Simulation summary

crystal & space group & theory & r2SCAN electronic dielectric constant & observed \\
\hline
H$_3$INNa & Cc, No. 9 & r2SCAN & 2.42 & - \\
O$_9$P$_3$Sc & Cc, No. 9 & r2SCAN & 2.66 & - \\
AlLiO$_{10}$Si$_4$ & P2, No. 3 & r2SCAN & 2.27 & - \\
IKO$_3$ & I$\bar{4}$2m, No. 121 & r2SCAN & 3.26 & - \\
O$_5$V$_2$ & C2/m, No. 12 & r2SCAN & 4.69 & O5V2 (Pmmn): electronic permittivity 4 \\
Al$_2$As$_2$K$_2$O$_7$ & R$\bar{3}$m, No. 166 & r2SCAN & 2.70 & - \\
CO$_3$Pb & R3m, No. 160 & r2SCAN & 4.00 & - \\
Li$_5$O$_5$Sb & C2/m, No. 12 & r2SCAN & 3.04 & - \\
Cl$_5$CsSn$_2$ & I4/mcm, No. 140 & r2SCAN & 3.80 & - \\